DFT results

| formula | symmetry | functional | result |
|---|---|---|---|
| CNbV | P2_1/m | r2SCAN+SOC | cell volume V (6 atoms) 75.31 Å³ |
| LaNiAgSi2 | P4/nmm | r²SCAN | cell volume V (Z = 2) 177.7 Å³; volume per atom 17.77 Å³ |
| LaSc2Au4Zn | R-3m | r²SCAN | cell volume V (hexagonal axes, 24 atoms) 507.4 Å³; volume per atom 21.14 Å³ |
| ZnSnF6 (zinc hexafluorostannate) | R-3 | r²SCAN | cell volume V (hexagonal axes) 318.7 Å³; number of atoms in the cell 24 |